Computed values

Fe2Co (space group I4/mmm), at 4 GPa by PBEsol -> electronic density of states near the Fermi level (within about 0.2 eV) 0.580 states/eV per atom, mean magnitude of the group velocity on the Fermi surface 4.303 10⁵ m/s, electron spin polarization in an energy window around EF -40.34 %, highest spin magnetic moment among all atomic sites 2.600 Bohr magnetons
Ti3WNi2 (space group P4/mmm), on the lattice of Ti3WIr2 by WC -> electronic density of states near the Fermi level (within about 0.2 eV) 1.214 states/eV per atom
AgInSn (space group Ima2, orthorhombic) by r2SCAN -> electronic density of states near the Fermi level (within about 0.2 eV) 0.395 states/eV per atom
AgCuBi (space group I4/mmm, tetragonal), on the lattice of AgCuSn by MS-PBEl -> electronic density of states near the Fermi level (within about 0.2 eV) 0.385 states/eV per atom
Hf2V3Rh (space group R-3m, rhombohedral), -0.5% biaxial strain in the (0001) plane by r2SCAN -> electronic density of states near the Fermi level (within about 0.2 eV) 0.567 states/eV per atom, energy difference ΔE with respect to the unstrained lattice 0.628 meV/atom, mean biaxial stress (tension positive) -1.233 GPa
Mg2Y2LuIn (space group P-3m1), +1.5% biaxial strain in the (0001) plane by rev-vdW-DF2 -> electronic density of states near the Fermi level (within about 0.2 eV) 0.846 states/eV per atom
TaWNb2P4 (space group Fmm2, orthorhombic) by vdW-DF2 -> electronic density of states near the Fermi level (within about 0.2 eV) 0.349 states/eV per atom
Zr4N3 (space group R3m, rhombohedral), -1.6% biaxial strain in the (0001) plane by LAK (remark: doubtful: the average over energy may be far from the value at the Fermi level itself, and can even change the other way) -> electronic density of states near the Fermi level (within about 0.2 eV) 0.624 states/eV per atom
LaPt2Ge2 (space group I4/mmm, tetragonal) by optB88-vdW -> electronic density of states near the Fermi level (within about 0.2 eV) 0.630 states/eV per atom
Ta2Nb2CN3 (space group Cm, monoclinic) by LAK -> electronic density of states near the Fermi level (within about 0.2 eV) 0.318 states/eV per atom
Ta2CrIr (space group P4/mmm, tetragonal) by LAK -> electronic density of states near the Fermi level (within about 0.2 eV) 0.616 states/eV per atom, mean magnitude of the group velocity on the Fermi surface 4.194 10⁵ m/s
AgSeF6 (space group Fm-3m, cubic), on the lattice of AgTeF6 by PBEsol -> electronic density of states near the Fermi level (within about 0.2 eV) 0.194 states/eV per atom
Sn2GePb (space group I-42d, tetragonal), -0.75% uniaxial strain along [001] by LDA -> electronic density of states near the Fermi level (within about 0.2 eV) 0.117 states/eV per atom
Mg2Ge3 (space group C2/m, monoclinic) by HSE12s -> electronic density of states near the Fermi level (within about 0.2 eV) 0.312 states/eV per atom
Hf6CNO (space group P312, trigonal), -4.5% uniaxial strain along [1-100], other dimensions held by r2SCAN+SOC -> electronic density of states near the Fermi level (within about 0.2 eV) 0.601 states/eV per atom
BaLaZn2Si2 (11-20) surface (space group P-3m1, trigonal), 8.5 Å film by r2SCAN -> electronic density of states near the Fermi level (within about 0.2 eV) 0.459 states/eV per atom
Zr3Nb3Ge2Si (space group P-62m, hexagonal) by LDA -> electronic density of states near the Fermi level (within about 0.2 eV) 0.701 states/eV per atom
NbNi4 (space group I4/m, tetragonal) by r2SCAN-L -> electronic density of states near the Fermi level (within about 0.2 eV) 1.203 states/eV per atom
La4AgAl (1 0 1) surface (space group P4/mmm, tetragonal), 10.9 Å film by WC -> electronic density of states near the Fermi level (within about 0.2 eV) 1.247 states/eV per atom
Pd2AlGa (space group P4/mmm, tetragonal) by LDA (VWN) -> electronic density of states near the Fermi level (within about 0.2 eV) 0.351 states/eV per atom, mean magnitude of the group velocity on the Fermi surface 8.742 10⁵ m/s
V2AlB2 (space group Cmmm, orthorhombic) by v2-sregTM -> electronic density of states near the Fermi level (within about 0.2 eV) 0.647 states/eV per atom, electron spin polarization in an energy window around EF 2.34 %, highest spin magnetic moment among all atomic sites 0.712 Bohr magnetons
Ca4Pt (space group Pm-3m) by HISS -> electronic density of states near the Fermi level (within about 0.2 eV) 0.509 states/eV per atom
Nb4AsP3 (space group Pmm2, orthorhombic), -3% biaxial strain in the (001) plane by LDA -> electronic density of states near the Fermi level (within about 0.2 eV) 0.219 states/eV per atom
Zn4GaSi (space group Pmmm, orthorhombic), on the lattice of Zn4GaAl by PBEsol -> electronic density of states near the Fermi level (within about 0.2 eV) 0.320 states/eV per atom, unscreened plasma energy averaged over polarisation directions 10.27 eV, direction-averaged ρλ 6.662 10⁻¹⁶ Ω m²
CrFe2Ni5 (space group I4/mmm, tetragonal), -2% biaxial strain in the (001) plane by r2SCAN (remark: doubtful: it relaxed to a cell whose proportions differ from the given one's by over 8%) -> electronic density of states near the Fermi level (within about 0.2 eV) 0.814 states/eV per atom, electron spin polarization in an energy window around EF -22.87 %, highest spin magnetic moment among all atomic sites 3.115 Bohr magnetons, energy difference ΔE with respect to the unstrained lattice 4.970 meV/atom, mean biaxial stress (tension positive) -2.779 GPa
Ba2CuNiGe6 (space group Amm2, orthorhombic), at 8 GPa by AM05 -> electronic density of states near the Fermi level (within about 0.2 eV) 0.300 states/eV per atom
Co2Ag3Al3 (space group P4/mmm) by r2SCAN+rVV10 -> electronic density of states near the Fermi level (within about 0.2 eV) 0.361 states/eV per atom, electron spin polarization in an energy window around EF -17.59 %, highest spin magnetic moment among all atomic sites 1.209 Bohr magnetons
NbCdI4 (space group C2/m), on the lattice of VCdI4 by r2SCAN+D3(BJ) (remark: doubtful: a missing or small moment may come from starting with too little spin, or none) -> electronic density of states near the Fermi level (within about 0.2 eV) 1.035 states/eV per atom
Ba2SrAg (1 0 0) surface (space group Pnma, orthorhombic), 8.5 Å film by HSE06 -> electronic density of states near the Fermi level (within about 0.2 eV) 1.026 states/eV per atom
Co4PtPd3 (space group R3m, rhombohedral) by PBEsol -> electronic density of states near the Fermi level (within about 0.2 eV) 0.992 states/eV per atom, electron spin polarization in an energy window around EF -57.22 %, highest spin magnetic moment among all atomic sites 1.876 Bohr magnetons
BaIr2Ni (space group R3m, rhombohedral) by vdW-DF-C09 -> electronic density of states near the Fermi level (within about 0.2 eV) 1.010 states/eV per atom, mean magnitude of the group velocity on the Fermi surface 1.143 10⁵ m/s
Zr2AlC (11-20) surface (space group R-3m, rhombohedral), 6.6 Å film by PBEsol -> electronic density of states near the Fermi level (within about 0.2 eV) 0.808 states/eV per atom